Simulation summary

- Au2SiS3 [Fmmm, No. 69]: r2SCAN+rVV10 net magnetic moment per formula unit 0.00 μB
- yttrium tin tantalum nitride (YSn2TaN4) [C2/c, No. 15]: r2SCAN+rVV10 net magnetic moment per formula unit 0.00 μB
- intermetallic MgCu3 [P6_3/mmc, No. 194]: r²SCAN net magnetic moment per formula unit 0.00 μB
- sodium bismuth sulfide (NaBiS2) [R-3m, No. 166]: r²SCAN net magnetic moment per formula unit 0.00 μB
- SnCd2SiP4 [I-4, No. 82]: r²SCAN net magnetic moment per formula unit 0.00 μB
- MnFe2Ge [I4/mmm]: GGA-PBEsol (remark: another spin order may be lower) net magnetic moment per formula unit 3.01 μB
- Rh6GeAs3 [P-6m2, No. 187]: r²SCAN net magnetic moment per formula unit 0.00 μB
- hafnium vanadium oxide (HfVO4) [P4/mmm, No. 123]: LAK (remark: another spin order may be lower) net magnetic moment per formula unit 1.00 μB
- vanadium iron germanide (VFeGe) [Ima2, No. 46]: r²SCAN net magnetic moment per formula unit 0.00 μB
- intermetallic KAu6In4 [P-6, No. 174]: r2SCAN+rVV10 net magnetic moment per formula unit 0.00 μB
- GaCo2Ir2Cr2Si [P-4m2, No. 115]: GGA-PBEsol (remark: another spin order may be lower) net magnetic moment per formula unit 7.00 μB
- U4BeBN2 [R3m]: r²SCAN (remark: the magnetic order is undecided) net magnetic moment per formula unit 5.86 μB
- barium silver tin telluride (BaAg2SnTe4) [I222, No. 23]: r²SCAN net magnetic moment per formula unit 0.00 μB
- hafnium titanium boride (HfTiB4) [P6/mmm, No. 191]: r²SCAN net magnetic moment per formula unit 0.00 μB
- Ta8InB2Te8 [Cm, No. 8]: r²SCAN net magnetic moment per formula unit 0.00 μB
- VFeGaC [P63mc]: GGA-PBEsol (remark: another spin order may be lower) net magnetic moment per formula unit 1.80 μB
- Y3Pd4 [R-3]: r²SCAN net magnetic moment per formula unit 0.00 μB
- lanthanum nickel phosphide (LaNi8P2) [C2/m, No. 12]: r²SCAN net magnetic moment per formula unit 0.00 μB
- molybdenum vanadium selenide (MoVSe4) [P-6m2, No. 187]: DFT-LDA net magnetic moment per formula unit 0.74 μB
- lanthanum ruthenium silicide (LaRuSi3) [I4mm, No. 107]: GGA-PBEsol net magnetic moment per formula unit 0.00 μB
- potassium copper hydride (KCuH2) [R-3m, No. 166]: r2SCAN+rVV10 net magnetic moment per formula unit 0.00 μB
- cobalt nickel germanide (Co5NiGe4) [Pm, No. 6]: r²SCAN (remark: another spin order may be lower) net magnetic moment per formula unit 5.11 μB
- AlCuGe2P4 [I-4, No. 82]: r2SCAN+rVV10 net magnetic moment per formula unit 0.00 μB
- iron aluminum molybdenum oxide (Fe2AlMoO6) [R3, No. 146]: r2SCAN+U net magnetic moment per formula unit 0.00 μB